Calculated properties

cubic KMgF$_{3}$(100) grown on cubic MgAl$_{2}$O$_{4}$(100) by r²SCAN+rVV10 with HSE06 band edges -> VBM of KMgF$_{3}$ relative to MgAl$_{2}$O$_{4}$ -1.09 eV, CBM of KMgF$_{3}$ relative to MgAl$_{2}$O$_{4}$ 1.43 eV
Li$_{3}$NdSe$_{3}$ [R-3] by r²SCAN shifted to the HSE06 gap (remark: 4f levels left out) -> photon energy at which the direct absorption coefficient reaches 1 μm⁻¹ 3.57 eV, computed absorption threshold measured from the band-gap energy 0.37 eV, photon energy at which the direct absorption coefficient reaches 10 μm⁻¹ 3.70 eV, direct optical absorption coefficient α at λ = 589 nm 0.00 per μm, η$_{max}$ of an ideal 0.5 μm thick solar cell (direct transitions only) 0.9 %
GaAlNAs [Pmn2$_{1}$], (100) facet, 3.5 Å thick film by r2SCAN -> average nearest-neighbour interatomic distance 1.960 Å, distance between the top and bottom atomic planes of the slab 2.953 Å, minimum interatomic distance 1.789 Å
Cs$_{2}$BaCo$_{2}$O$_{6}$ [C2/m] by HSE06 -> highest Co on-site moment magnitude within atom-centered spheres 2.04 Bohr magnetons, highest O on-site moment magnitude within atom-centered spheres 0.24 Bohr magnetons